Calculated properties

Task: estimate the r2SCAN result for Ni3Pt4In (space group No. 51).
Answer: states at the Fermi level 0.66 per eV per atom

Task: estimate the r2SCAN+U result for ludwigite-type Cu2FeO2(BO3).
Answer: density 5.13 g/cm³ and energy above competing phases 35 meV/atom

Task: estimate the r2SCAN+rVV10 result for hexagonal Cr2AlC (0001) on InSe (0001) [P-6m2], fit 2.
Answer: shortest distance across 2.38 Å and interface dipole -0.557 eV

Task: estimate the r2SCAN result for YSc6S8 (space group Fm-3m).
Answer: nearest neighbours (Sc–S) 2.61 Å and nearest neighbours (Y–S) 2.69 Å

Q: What does r2SCAN give for the 119Sn Mössbauer spectrum of Au7Sn (space group C2/m)?
A: The isomer shift against CaSnO3 or SnO2 (Sn) is 2.27 mm/s, the quadrupole splitting (Sn) is -0.19 mm/s, the field gradient Vzz (Sn) is 2.15 ×10²¹ V/m² and the field gradient's asymmetry (Sn) is 0.75.

Task: estimate the r2SCAN result for Ba2FeTaO6 (space group No. 123) (biaxially strained by -0.8% in the (001) plane) (remark: not the ground state).
Answer: density of states within about 0.2 eV of the Fermi level 0.161 states/eV per atom, spin polarisation near the Fermi level -72.03 %, largest spin moment on one atom 3.959 μB, energy relative to the unstrained cell 2.101 meV/atom and mean in-plane stress, positive in tension -2.789 GPa

Q: What does r2SCAN give for YV4Fe8 (space group No. 139)?
A: The nearest neighbours (Fe–Fe) is 2.37 Å, the nearest neighbours (V–V) is 2.44 Å and the nearest neighbours (Y–Fe) is 3.08 Å.

Q: What does r2SCAN+rVV10 shifted to the HSE06 gap give for Cs2ReCl5F (space group No. 107)?
A: The onset of direct absorption at 1 per μm is 3.37 eV, the calculated onset above band gap is 0.28 eV, the onset of direct absorption at 10 per μm is 3.41 eV, the direct absorption at 589 nm is 0.00 per μm and the efficiency of an ideal solar cell 0.5 μm thick by direct absorption is 1.2 %.